Computed values

crystal & symmetry & functional & result \\
\hline
monoclinic Sn₂SrBaTe₄ & P2/m & r2SCAN meta-GGA & unit cell volume 295.5 Å³; number of atoms in the cell 8 \\
orthorhombic ZnSnCdO₃ & Pmm2 & GGA-PBE & unit cell volume 212.5 Å³; number of formula units Z 2; volume per atom 17.71 Å³ \\
monoclinic AuCsSe₃ & C2/c & r²SCAN+rVV10 & unit cell volume 620.6 Å³; number of atoms in the cell 20; volume per atom 31.03 Å³ \\
NaZn2Ta3O10 & P4/mmm & r2SCAN meta-GGA & unit cell volume 221.8 Å³; number of formula units Z 1 \\
rhombohedral Co₄NbTi₃ & R3̄m & BEEF-vdW & unit cell volume (hexagonal axes) 324.0 Å³; number of formula units Z 3; volume per atom 13.50 Å³ \\
orthorhombic Sc₅As₄S & Immm & r2SCAN meta-GGA & unit cell volume 399.2 Å³; number of atoms in the cell 20; volume per atom 19.96 Å³ \\
tetragonal CdCuO₂ & I4₁/amd & r²SCAN+U & unit cell volume (32 atoms) 374.7 Å³ \\
rhombohedral Pd₂CsO₃ & R3̄m & MACE-MPA-0 (machine-learned potential) & unit cell volume (hexagonal axes) 699.3 Å³; number of atoms in the cell 36 \\
trigonal Ga₂Al₂SrBaO₈ & P3̄ & r²SCAN+SOC & unit cell volume 196.7 Å³; number of formula units Z 1 \\
monoclinic DyLa₂Cs₃Se₆ & C2/m & r²SCAN+rVV10 & unit cell volume 825.6 Å³; number of formula units Z 2; volume per atom 34.40 Å³ \\
NbMo & Pm-3m & PET-OMat-S (machine-learned potential) & unit cell volume 33.85 Å³; number of formula units Z 1 \\
orthorhombic Cu₂Tm₂O₅ & Pna2₁ & r²SCAN+U & unit cell volume 451.1 Å³; number of atoms in the cell 36; volume per atom 12.53 Å³ \\
Ag2GeO3 & I4/m & r2SCAN meta-GGA & unit cell volume 1678 Å³; number of atoms in the cell 96 \\
orthorhombic BiOCl & Pnma & PBE+D3(BJ) & unit cell volume (12 atoms) 232.6 Å³ \\
Rb2MnCl5 & P4/mmm & r²SCAN+U+rVV10 & unit cell volume 236.1 Å³; number of atoms in the cell 8; volume per atom 29.51 Å³ \\
Mg2AlGa3O8 & R-3m & AM05 & unit cell volume (hexagonal axes) 430.0 Å³; number of formula units Z 3; volume per atom 10.24 Å³ \\
tetragonal HfBeTe & P4/nmm & r²SCAN+rVV10 & unit cell volume 128.2 Å³; number of atoms in the cell 6; volume per atom 21.36 Å³ \\
tetragonal InNiYSi₂ & I4̄m2 & GGA-PBEsol & unit cell volume (10 atoms) 171.7 Å³ \\
Hf3MnPt12 & P4/mmm & r2SCAN meta-GGA & unit cell volume 253.1 Å³; number of formula units Z 1 \\
LaPt5Sn & R-3m & r2SCAN meta-GGA & unit cell volume (hexagonal axes) 789.2 Å³; number of atoms in the cell 42 \\
tetragonal AlIr₃Si₃ & P4₁2₁2 & r2SCAN meta-GGA & unit cell volume (28 atoms) 421.1 Å³ \\
cubic Ga₄GeAs₃ & P4̄3m & r2SCAN meta-GGA & unit cell volume 183.3 Å³; number of formula units Z 1 \\
tetragonal RhLaMgGe₂ & I4̄m2 & GGA-PBEsol & unit cell volume (Z = 2) 192.9 Å³ \\
monoclinic PdY₈Sr₃F₃₂ & Cm & r2SCAN meta-GGA & unit cell volume (Z = 2) 1204 Å³ \\
tetragonal HfGeO₄ & P4/nbm & DFT-LDA & unit cell volume 118.9 Å³; number of formula units Z 2; volume per atom 9.911 Å³ \\
rhombohedral PbSi₆C₅Ge₂ & R3m & GGA-PBEsol & unit cell volume (hexagonal axes) 600.6 Å³; number of atoms in the cell 42 \\
W2MoSi6 & C222 & MACE-MPA-0 (machine-learned potential) & unit cell volume 241.4 Å³; number of atoms in the cell 18 \\
monoclinic PtTaTe₃ & P2₁/m & r²SCAN+rVV10 & unit cell volume (40 atoms) 1085 Å³ \\
tetragonal Zr₄CN₂ & I4/mmm & rev-vdW-DF2 & unit cell volume 197.2 Å³; number of atoms in the cell 14; volume per atom 14.08 Å³ \\
cubic LiKS & F4̄3m & GGA-PBEsol & unit cell volume 306.1 Å³; number of formula units Z 4; volume per atom 25.51 Å³ \\
hexagonal Cu₃V₂Sb₄ & P6₃/mmc & r2SCAN meta-GGA & unit cell volume (Z = 2) 335.0 Å³; volume per atom 18.61 Å³ \\
orthorhombic C₂H₆N₄O₄PRb & Fdd2 & r²SCAN+rVV10 & unit cell volume 1472 Å³; number of formula units Z 8; volume per atom 10.22 Å³ \\